First-principles data

Task: estimate the HSE06 result for a missing oxygen atom (V_O) in trigonal lanthanum oxyselenide (La2O2Se) (P-3m1, #164) (remark: further charges may be stable).
Answer: transition level above valence band (+2/+1) 1.67 eV, transition level below conduction band (+2/+1) 1.71 eV, transition level above valence band (+1/0) 2.67 eV and transition level below conduction band (+1/0) 0.71 eV

Q: What does HSE06 give for Nb on Si's site in amorphous SiO2 (mean over sites) (remark: this method failed its lab check; a learned potential made the glass; HSE06 spreads holes too much in silica)?
A: The transition level above valence band (+1/0) is 4.22 eV, the transition level below conduction band (+1/0) is 3.28 eV, the transition level above valence band (0/-1) is 6.35 eV and the transition level below conduction band (0/-1) is 1.14 eV.

Q: What does r²SCAN give for orthorhombic MgAu3Zn4 (Immm, #71)?
A: The field gradient Vzz (Mg) is 0.67 ×10²¹ V/m², the field gradient's asymmetry (Mg) is 0.39, the quadrupole coupling size (Mg) is 3.20 MHz and the highest NQR line (Mg) is 0.934 MHz.

Task: estimate the r²SCAN result for rhombohedral YNb2Fe9 (R-3m, #166).
Answer: formation energy 0.0 eV/atom

Task: estimate the r²SCAN result for tetragonal MnCo8 (I4/mmm, #139) (remark: metallic, and in good metals electrons carry most of the heat).
Answer: electronic thermal conductivity by Wiedemann Franz at 300 K (PBEsol) 90 W/(m K), bulk over shear modulus 2.40, longitudinal sound speed 5.90 km/s, transverse sound speed 3.05 km/s, mean sound speed 3.42 km/s, Debye temperature 455 K and minimum lattice thermal conductivity 1.3 W/(m K)

Q: What does r²SCAN with spin–orbit coupling give for electron transport in monoclinic lanthanum calcium borate (CaLa2B10O19) (C2, #5) (remark: The electrons are so heavy that they may hop rather than move in bands, which the calculation assumes)?
A: The highest power factor over relaxation time (300 K) is 0.25 ×10¹⁰ W/(m K² s), the highest power factor over relaxation time (600 K) is 0.23 ×10¹⁰ W/(m K² s) and the highest power factor over relaxation time (900 K) is 0.20 ×10¹⁰ W/(m K² s).

Q: What does r²SCAN give for tetragonal Zr8NiCu3 (P4/mmm, #123)?
A: The colour CIELAB (L*) is 81, the colour CIELAB (a*) is -2, the colour CIELAB (b*) is -2 and the colour CIELAB (C*) is 3.

Q: What does r²SCAN with spin–orbit coupling give for holes in monoclinic KCu3Se2 (C2/m, #12) (remark: The undoped crystal's own electrons and holes change the coefficient by 10 μV/K or more up to 10¹⁹ per cm³ at 600 K and up to 10²⁰ at 900 K, and the second set's often at heavier doping and lower temperature too. Those values, of which some even have their sign reversed, hang on the gap, and on giving electrons and holes the same relaxation time. r2SCAN usually makes a gap too narrow. HSE06 gives these bands a gap of 1.02 eV)?
A: The highest power factor over relaxation time (300 K) is 13 ×10¹⁰ W/(m K² s), the highest power factor over relaxation time (600 K) is 32 ×10¹⁰ W/(m K² s) and the highest power factor over relaxation time (900 K) is 50 ×10¹⁰ W/(m K² s).